Simulation summary

With r2SCAN meta-GGA, we obtain for monoclinic Al2MgCaBa2F14 in C2/c an E_hull of 0.0 meV atom⁻¹, a cohesive energy Ec of 5.44 eV atom⁻¹ and a crystal density of 4.26 g/cm^3. Measurements on it find a density of 4.26 g/cm³ (usovite, calculated from X-ray cell).

With r2SCAN+rVV10, we obtain for monoclinic CeSeBr in P21/c an E_hull of 12 meV atom⁻¹, a cohesive energy Ec of 5.03 eV atom⁻¹ and a crystal density of 5.26 g/cm^3.